Compound & Space group & Method & Remark & Result \\
\hline
Au1 Ca2 Ga1 & No. 123 & DFT-PBEsol & - & conventional cell volume (4 atoms) 93.00 Å³ \\
A15 Nb$_3$Ir & - & LAK & - & conventional cell volume 141.2 Å³; number of formula units Z 2 \\
Ba1 Nb2 O6 & No. 12 & MACE-MPA-0 (machine-learned potential) & - & conventional cell volume 294.6 Å³; number of formula units Z 2; volume per atom 16.37 Å³ \\
YIr2P2 & C2 & DFT-r2SCAN & - & conventional cell volume (Z = 6) 530.7 Å³; volume per atom 17.69 Å³ \\
Ag2ZnSiSO3 & Pc & DFT-PBEsol & - & conventional cell volume 227.8 Å³; number of atoms in the cell 16 \\
Co1 Pd3 Se4 & No. 84 & DFT-r2SCAN & - & conventional cell volume (16 atoms) 311.8 Å³ \\
F6 K1 Ti1 Tl1 & No. 149 & DFT-r2SCAN & - & conventional cell volume 172.1 Å³; number of atoms in the cell 9; volume per atom 19.12 Å³ \\
Ti8In2N4SeS & Imm2 & DFT-PBEsol & - & conventional cell volume (32 atoms) 421.4 Å³ \\
NaAlSnSe4 & I-4 & PET-OMat-S (machine-learned potential) & - & conventional cell volume (14 atoms) 433.6 Å³; volume per atom 30.97 Å³ \\
Na1 Se1 Tl1 & No. 62 & DFT-r2SCAN & - & conventional cell volume (12 atoms) 327.4 Å³ \\
Mo6Al7 & R-3m & DFT-r2SCAN & - & conventional cell volume (hexagonal axes) 577.6 Å³; number of atoms in the cell 39 \\
Ga1 Ni2 Sc2 & No. 71 & DFT-r2SCAN & - & conventional cell volume 157.5 Å³; number of formula units Z 2 \\
La2 Rh1 & No. 164 & N12 & - & conventional cell volume (Z = 1) 97.10 Å³ \\
ordered SnGe$_{1.5}$Si$_{0.5}$N$_4$ & No. 6 & DFT-PBE & - & conventional cell volume 190.5 Å³; number of atoms in the cell 14 \\
ZnV2O6 & Amm2 & r2SCAN+D3(BJ)-ATM & - & conventional cell volume 264.5 Å³; number of formula units Z 2; volume per atom 14.70 Å³ \\
La2Mn17 & R-3m & DFT-PBEsol & doubtful & conventional cell volume (hexagonal axes, 57 atoms) 736.0 Å³ \\